DFT results

NaAlTe2 [Pna2_1, #33], (100) slab, against: water; band alignment in G0W0 (on r2SCAN's bands); surface G₀W₀ ionisation potential (IP) 7.02 eV; surface G0W0 electron affinity 3.28 eV; height of the G0W0 conduction band minimum above the proton reduction level at pH 7 0.75 eV; O₂/H₂O redox energy at pH 7 relative to the G0W0 quasiparticle VBM 1.76 eV; G₀W₀ minimum band-edge margin for overall water splitting at neutral pH on the lowest-energy surface 0.75 eV
InGeTe3 [P-31m, #162], (0001) slab; band alignment in G0W0 (on r2SCAN's bands); surface G₀W₀ ionisation potential (IP) 6.05 eV; G0W0 electron affinity of the most stable surface 4.90 eV